Zr3Hf3Y4O18 (Cm), 5 GPa by PBEsol → m_h* (harmonic average over directions) 1.236 m₀
CaGe2S3 (I4/mmm), lattice fixed to that of CaSn2S3 by WC → m_h* (harmonic average over directions) 0.202 m₀
SiCl4 (I-43m) by r²SCAN+D4 → m_h* (harmonic average over directions) 2.254 m₀
LaRbCs2F6 (Fm-3m) by PBEsol (remark: doubtful) → m_h* (harmonic average over directions) 1.746 m₀